Simulation summary

Within r2SCAN+rVV10, CdAlSbS (R3m, rhombohedral) is found to have a volume of the conventional unit cell (hexagonal axes) of 323.9 Å³ and a number of formula units Z of 3.

Within r2SCAN, LiFe(SO4)2 (P21/c) is found to have a unit-cell volume of 272.4 Å³ and a number of atoms in the cell of 24.

Within r2SCAN+D4, Cs2Rb2BeP2 (R-3m, rhombohedral) is found to have a unit cell volume (hexagonal axes) of 805.3 Å³ and a number of formula units Z of 3.

Zr2S2SeTe (Cm, monoclinic) was studied in rev-vdW-DF2, where its conventional cell volume equals 604.4 Å³, its number of atoms in the cell equals 24 and its volume per atom equals 25.19 Å³.

Li4AsF (R-3m) was studied in PBE, where its unit cell volume (hexagonal axes) equals 245.7 Å³, its number of atoms in the cell equals 18 and its volume per atom equals 13.65 Å³.

AgCuMgSiSe4 (I-4) was studied in HSE06, where its conventional cell volume equals 378.8 Å³, its number of formula units Z equals 2 and its volume per atom equals 23.67 Å³.

Within r2SCAN+U, Cu3VO4 (copper(I) vanadate) (Pnnm, orthorhombic) is found to have a volume of the conventional unit cell (16 atoms) of 181.8 Å³ and a volume per atom of 11.36 Å³.

Within PET-MAD-S 1.6 (machine-learned potential), Fr2RbSb (P6_3/mmc, hexagonal) is found to have a volume of the conventional unit cell of 426.7 Å³ and a number of atoms in the cell of 8.

wurtzite zinc oxide (P6_3mc, hexagonal) was studied in PET-OMat-S (machine-learned potential), where its unit-cell volume equals 49.64 Å³ and its number of atoms in the cell equals 4.

InGaTe5 (I-4, tetragonal) was studied in PET-MAD-S 1.6 (machine-learned potential), where its unit-cell volume equals 479.4 Å³ and its number of formula units Z equals 2.

Within LDA, HfZrO4 (I41/a) is found to have a unit-cell volume of 257.1 Å³ and a number of atoms in the cell of 24.

Within PBE0, Pd2In3 (P-3m1) is found to have a cell volume (Z = 1) of 100.1 Å³.

Within r2SCAN, IrPd3 (I4/mmm, tetragonal) is found to have a cell volume V of 117.0 Å³ and a number of atoms in the cell of 8.

Within r2SCAN+rVV10, Au2Ag6Sb (Immm, orthorhombic) is found to have a unit cell volume (Z = 2) of 323.3 Å³.

Within r2SCAN, Ru2Ni4AlGe5 (I4/mmm, tetragonal) is found to have a cell volume V (24 atoms) of 305.4 Å³.

Within PBEsol, Fe2SiGe (P4/mmm, tetragonal) is found to have a unit cell volume of 43.80 Å³ and a number of formula units Z of 1.